Computed values

According to DFT (r2SCAN), La3BN4 in Cmc2_1 has a cell volume of 495.7 Å³ and a number of formula units Z of 4.
At the r2SCAN+rVV10 level, UCe2Na2S6 in C2/m shows a cell volume (22 atoms) of 574.6 Å³.
At the PET-MAD-S 1.6+D3(BJ) (machine-learned potential) level, GaInSe2 in Pmma shows a cell volume of 433.7 Å³, a number of atoms in the cell of 16 and a volume per atom of 27.10 Å³.
At the DFT (r2SCAN) level, RhSr2Si3 in Fmmm shows a cell volume (48 atoms) of 1108 Å³.